{"compound": "AuGaAl", "space_group": "R-3m, #166", "method": "r2SCAN", "mass density [g/cm^3]": 8.88, "cohesive energy per atom [eV atom⁻¹]": 3.62, "DOS at EF [per eV per atom]": 0.281}